Computed values

| compound | space group | functional | result |
|---|---|---|---|
| SrAg2Te2 | P-3m1, no. 164 | r2SCANh | calculated lowest direct bandgap 1.884 eV |
| Cu(IO3)2 | P21/m, no. 11 | r2SCAN+rVV10 and HSE06 | ωLO,max 847 cm⁻¹ |
| LaMg6In2 | P4/mmm, no. 123 | r2SCAN | real permittivity ε′ at 633 nm -17; Im(ε) at 633 nm 24 |
| junction between Ga0.8125In0.1875As and In0.5625Al0.4375As0.9375Sb0.0625, coherently strained to (001)-oriented InP | - | HSE06 + SOC | conduction band offset ΔEc (positive if lower in the first layer) 0.300 eV; valence band offset ΔEv (positive if lower in the second layer) 0.245 eV; calculated band gap Eg of the first layer 0.626 eV; calculated band gap Eg of the second layer 1.17 eV |